First-principles data

Dy2Pd2In in P4/mbm; DFT (r2SCAN); electrical resistivity at 300 K 34 μΩ cm
NiCuAl3 in Cmcm; DFT-PBEsol; electrical resistivity at 300 K 7 μΩ cm
LaAl2Ge2 in P-3m1; DFT (r2SCAN); electrical resistivity at 300 K 24 μΩ cm
Ta5Mo in P-3m1; DFT (r2SCAN); electrical resistivity at 300 K 19 μΩ cm